First-principles data

CaPdIn (Pnma)
functional: r²SCAN
E_f: -0.77 eV atom⁻¹

Zr6InC (R-3)
functional: r²SCAN
E_f: -0.37 eV atom⁻¹

Mg2Ni3Si Laves phase
functional: mBEEF
E_f: -0.48 eV atom⁻¹

Zr3Au6Fe2Co (C2/m)
functional: GGA-PBEsol
E_f: -0.22 eV atom⁻¹

PtAlSn (F-43m)
functional: PET-OMat-S (machine-learned potential)
E_f: -0.64 eV atom⁻¹

Na2SrZrF8 (I-4)
functional: r²SCAN
E_f: -3.78 eV atom⁻¹

C18H12N2O2 (P-1)
functional: r²SCAN+rVV10
E_f: 0.01 eV atom⁻¹

KSbS3 (P21)
functional: r²SCAN+rVV10
E_f: -0.64 eV atom⁻¹

PtC (P-1)
functional: r²SCAN+rVV10
E_f: 0.07 eV atom⁻¹

germanium dioxide (Pbca)
functional: r²SCAN
E_f: -1.80 eV atom⁻¹
measured: GeO2 (hexagonal, P3121): formation enthalpy -558.35 kJ/mol (298 K)

V2CoBeB6 (Amm2)
functional: r²SCAN
E_f: -0.50 eV atom⁻¹

SrYCuTe2S (Cmcm)
functional: r²SCAN+rVV10
E_f: -1.59 eV atom⁻¹

K3AgHg2F9 (P-3m1)
functional: r²SCAN
E_f: -2.08 eV atom⁻¹

MgSc2N (P63/mmc)
functional: RPA@r²SCAN
E_f: -0.99 eV atom⁻¹

K4Np3MoO12 (C2/m)
functional: r²SCAN+U
E_f: -2.68 eV atom⁻¹

HgGaAlSe2S2 (C2)
functional: r²SCAN+rVV10
E_f: -0.76 eV atom⁻¹